Simulation summary

PbInBr2F (space group Pmmn) / r2SCAN+rVV10 / V/N: 28.7 Å^3/atom
Cd5SeS4 (space group R3m), S on the Cd site (S_Cd), site 3a: 0 0 0.8 / r2SCAN+rVV10 with HSE06 band edges (remark: further charges may be stable) / PL band width W(300 K) for electron capture by the +1 state: 0.40 eV